Simulation summary

Compound; Symmetry; System; Theory; Remark; Result; experiment
intermetallic Hf3Co2In3; P-62m; -; r2SCAN; -; compression modulus 123 GPa; -
MgMnNi2C; P4/mmm; -; r2SCAN; -; "unscreened free-carrier plasma energy ħω_p 2.71 eV; minimum principal-axis bare plasma energy ħω_p,min 2.59 eV; lowest plasmon excitation energy 16.51 eV; plasmonic figure of merit −ε′/ε″ at 633 nm 0.01; solar absorptance of an opaque sample 47 %; visible light transmission (VLT) through a 10 nm film 25 %"; -
CaAgInF6 (calcium silver indium fluoride); P42nm; -; r2SCAN; signs depend on the cell's orientation; "second-order NLO tensor element d31 -0.74 pm/V; second-order NLO tensor element d33 0.20 pm/V"; -
intermetallic V13Mo3; Amm2; -; r2SCAN; -; D(EF) 1.35 per eV per atom; -
B3AsO6; C2; -; r2SCAN; -; "conduction-band Fröhlich electron–phonon coupling constant 4.42; electron polaron binding energy 293 meV; Fröhlich polaron coupling constant for holes 7.45; averaged LO-phonon energy ELO 61 meV"; -
SmRh3C (samarium rhodium carbide); Pm-3m; -; r2SCAN; -; "σ_abs/V for a small spherical nanoparticle in water at λ = 400–700 nm 10 μm²/μm³; σ_abs/V for a small spherical nanoparticle in water at λ = 700–1350 nm 3.6 μm²/μm³"; -
Na3NpSn2Te6; C2/m; -; r2SCAN+rVV10; -; magnitude of the spin contribution to the neptunium magnetic moment in the presence of SOC 3.13 μB; -
LiCl; P63mc; -; a fit to the RPA's screening (on r2SCAN's bands); -; screening parameter 1.24 Å⁻¹; -
ScGa in contact with Ge(110); -; -; r2SCAN; -; interfacial energy γ -0.37 J/m^2; -
TbCdSn2; P4/mmm; (211) surface; r2SCAN; -; E_surf 0.68 J/m^2; -
NaLiZn2Cl6; C2/c; -; r2SCAN+rVV10; -; conduction-band effective mass 0.49 m_e; -
Fe2Co3Al; Cmmm; -; r2SCAN; -; "unscreened free-carrier plasma energy ħω_p 5.58 eV; minimum principal-axis bare plasma energy ħω_p,min 5.40 eV; lowest plasmon excitation energy 17.44 eV; solar absorptance of an opaque sample 42 %; visible light transmission (VLT) through a 10 nm film 20 %; width of the photon-energy range with hyperbolic dispersion 0.00 eV"; -
CaMgPd5P2 (calcium magnesium palladium phosphide); P4/mmm; -; r2SCAN; -; calculated band-gap energy 0.00 eV; -
intermetallic Hf2PtNi; P21/m; -; PBEsol; -; enthalpy of formation -0.83 eV atom⁻¹; -
NaClO4·H2O; C2/c; -; r2SCAN; -; "modulus of rigidity 7.4 GPa; modulus of elasticity 19.2 GPa; Poisson's ratio (μ) 0.30; theoretical density 2.15 g cm⁻³; bulk modulus (K) 15.5 GPa; universal anisotropy index A^U 1.2"; density 2.02 g/cm³ (given as specific gravity)
GaInBP3; Cm; -; AM05; doubtful: it includes the strain energy of another functional's geometry; enthalpy of formation -0.17 eV atom⁻¹; -